Computed values

W3NbSe8 in P-6m2 by PBEsol+DMFT => linear specific heat coefficient γ 8.17 mJ/(mol K²)
HfTiSe2Te2 in P2/m, no. 10, -2% uniaxial strain along [010] by PBEsol+DMFT => linear specific heat coefficient γ 4.308 mJ/(mol K²)
La3Th2UN6 in C2/m, no. 12 by DFT-r2SCAN => convex hull distance ΔE_hull 0.0 meV/atom, E_coh per atom 6.49 eV/atom, total DOS at the Fermi energy 0.34 per eV per atom, Sommerfeld parameter γ from the bare DOS at EF 9.7 mJ/(mol K²), density ρ 9.64 g cm⁻³, formation energy with SOC -1.685 eV/atom
Pd2PtCo5 in Cmmm, no. 65 by PBEsol+DMFT => linear specific heat coefficient γ 292.80 mJ/(mol K²)
Bi2Cu3O8 in P21/c, no. 14 by r2SCAN+U => convex hull distance ΔE_hull 131 meV/atom, total DOS at the Fermi energy 0.34 per eV per atom, Sommerfeld parameter γ from the bare DOS at EF 10.4 mJ/(mol K²), density ρ 7.51 g cm⁻³, formation energy with SOC -0.723 eV/atom
ordered Mg0.5Hg0.5S in Cm, no. 8 by DFT-r2SCAN => CV,m at 50 K 15.2 J/(mol K), CV,m at 100 K 27.6 J/(mol K), CV,m at 200 K 41.0 J/(mol K), CV,m at 298 K 45.4 J/(mol K), CV,m at 600 K 48.6 J/(mol K), CV,m at 1000 K 49.4 J/(mol K)
cubic spinel zinc indate (ZnIn2O4) by r2SCAN, harmonic => edge wavenumber ratio ν_high/ν_low for the first gap in the r2SCAN lattice vibration spectrum (1 in the absence of a gap) 1.1, zero-point energy (r2SCAN) 59.6 meV/atom, vib. entropy (298 K, r2SCAN) 146.3 J/(mol K)
WRu4NiAl2 in R-3m, no. 166, +2.4% biaxial strain in the (10-10) plane, other dimensions held by PBEsol+DMFT => linear specific heat coefficient γ 17.696 mJ/(mol K²)